When the random-alloy phase of ScxCa1−xS (x = 0.733) (Fm-3m) is calculated with r²SCAN, the energy of mixing is 39.1 meV per atom, the Ω (regular solution model) is 0.400 eV per shared site, the mass density is 3.33 g cm⁻³ and the volume expansion relative to Vegard's rule is -0.8 %. When ZnIn2SnO6 (zinc indium tin oxide) (Ibca) is calculated with r²SCAN, the magnetization M is 0.0 μB/atom. We ran r²SCAN on Ca3Cu2Al3 intermetallic (Pnma) and found that its volume is 22 A^3/atom. When Mn4C3N (P-43m) is calculated with r²SCAN, the mass density is 5.31 g cm⁻³, the formation energy ΔEcp relative to the most competing phases is 403 meV per atom, the cohesive energy is 4.88 eV/atom and the density of states at the Fermi energy is 0.43 per eV per atom. We ran r²SCAN on Tl2SBr2Cl4 (I4/mmm) (remark: doubtful: the cell and its end members may not have kept one structure) and found that its energy relative to the composition-weighted average of Tl2SCl6 and Tl2SBr6 in their Fm-3m forms is 1.852 meV per atom. When a film of orthorhombic Ag2SO4(011) on cubic GaN(110) is calculated with r2SCAN+rVV10 with HSE06 band edges, the valence band offset (Ag2SO4 relative to GaN) is -1.05 eV and the conduction band offset (Ag2SO4 relative to GaN) is -0.892 eV. When ZrNbBi intermetallic (I4/mmm) is calculated with r²SCAN, the calculated band-gap energy is 0.0 eV. We ran r2SCAN+U+rVV10 on WICl3 (C2/m) and found that its electron effective mass me* at 10° from the (001) normal is 2.1 mₑ and its electron effective mass along [010] is 4.6 mₑ.